r2SCAN+rVV10 predicts that a C24H32CuN4O6(011) slab (#2) (terminated by 2 H (out of C2H3), with O, H (out of 3 H), 2 H (out of 3 H), 2 H, C, N, C2H (out of C2H3) and 2 C beneath, from the bulk band edges) has a surface EA of 2.78 eV. HSE06 predicts that a GaAl4As4Sb(100) slab (#119) (d_slab = 6.1 Å) has a surface EA of 4.81 eV. HISS predicts that the (10-11) surface of hexagonal Gd2O2S (P-3m1) (5.9 Å film) has a surface EA of 1.44 eV. r2SCAN+U predicts that a MnRh2O4(100) slab (#227) (terminated by a half-occupied layer of Mn, with 2 O beneath, from the bulk band edges) has a surface EA of 3.29 eV.